With LAK, we obtain for α-PbO2-type germanium(IV) oxide [#60] ((001) in-plane biaxial strain of +0.75%) a ΔE vs. the undeformed cell of 1.035 meV atom⁻¹ and a mean in-plane stress σ∥ (positive = tensile) of 3.791 GPa.
Calculations on Mg2ScPd3 [#123] (under uniaxial strain of +3% in the [110] direction, other dimensions fixed) with PET-OMAD-S (machine-learned potential) yield a ΔE vs. the undeformed cell of 7.070 meV atom⁻¹ and a tension-positive uniaxial stress of 4.525 GPa.
With SevenNet-0 (machine-learned potential), we obtain for MgCuO2 [Cmme] (+1.5% uniaxial strain along [010]) a ΔE vs. the undeformed cell of 1.125 meV atom⁻¹ and a tension-positive uniaxial stress of 2.382 GPa.
With DFT (r2SCAN), we obtain for ScAg2O4 [#88] ((001) in-plane biaxial strain of -2%) a ΔE vs. the undeformed cell of 8.726 meV atom⁻¹ and a mean in-plane stress σ∥ (positive = tensile) of -5.868 GPa.
With GFN1-xTB (tight binding), we obtain for In2GaAlP4 [#8] ((100) in-plane biaxial strain of -1.2%) a ΔE vs. the undeformed cell of 2.997 meV atom⁻¹ and a mean in-plane stress σ∥ (positive = tensile) of -1.695 GPa.
With rev-vdW-DF2, we obtain for TiSnS4 [#164] ((0001) in-plane biaxial strain of +0.75%) a ΔE vs. the undeformed cell of 1.072 meV atom⁻¹ and a mean in-plane stress σ∥ (positive = tensile) of 1.144 GPa.
Calculations on MgHgS2 [Cm] (+1% biaxial strain in the (001) plane) with DFT-LDA yield a ΔE vs. the undeformed cell of 0.856 meV atom⁻¹ and a mean in-plane stress σ∥ (positive = tensile) of 0.587 GPa.
With BLYP+D3, we obtain for calcium dihydride [#225] ((001) in-plane biaxial strain of -1%) a ΔE vs. the undeformed cell of 0.815 meV atom⁻¹ and a mean in-plane stress σ∥ (positive = tensile) of -1.007 GPa.
With MACE-MPA-0 (machine-learned potential), we obtain for In2Ga2BAs5 [#160] ((0001) in-plane biaxial strain of -3%) a ΔE vs. the undeformed cell of 17.39 meV atom⁻¹ and a mean in-plane stress σ∥ (positive = tensile) of -3.918 GPa.
With rVV10, we obtain for Hf3SSe2Te3 [#156] ((0001) in-plane biaxial strain of -3%) (remark: doubtful) a ΔE vs. the undeformed cell of 17.80 meV atom⁻¹.
Calculations on wurtzite boron nitride (-1.2% [11-20] uniaxial strain) with DFT (PBEsol) yield a ΔE vs. the undeformed cell of 2.551 meV atom⁻¹ and a tension-positive uniaxial stress of -11.58 GPa.
With DFT (PBEsol), we obtain for Ba6MoWO12 [#148] ((10-10) in-plane biaxial strain of -2%) (remark: doubtful: two programs disagree under PBEsol) a ΔE vs. the undeformed cell of 5.749 meV atom⁻¹.
With DFT (PBEsol), we obtain for Ga5PAsSb3 [R3m] (+1.6% biaxial strain in the (10-10) plane) a ΔE vs. the undeformed cell of 4.481 meV atom⁻¹ and a mean in-plane stress σ∥ (positive = tensile) of 1.736 GPa.
With SCAN+rVV10, we obtain for rhombohedral graphite (C) [R-3m] (-0.8% biaxial strain in the (0001) plane) a ΔE vs. the undeformed cell of 4.844 meV atom⁻¹ and a mean in-plane stress σ∥ (positive = tensile) of -10.81 GPa.
With DFT (PBEsol), we obtain for Ca3SnF2 [Cmcm] (-0.8% biaxial strain in the (001) plane) a ΔE vs. the undeformed cell of 0.705 meV atom⁻¹ and a mean in-plane stress σ∥ (positive = tensile) of -0.642 GPa.
With SevenNet-l3i5 (machine-learned potential), we obtain for Ti6CoS2 [#189] (under +3.6% shear between [0001] and [1-100]) a ΔE vs. the undeformed cell of 3.456 meV atom⁻¹ and a shearing stress of 2.142 GPa.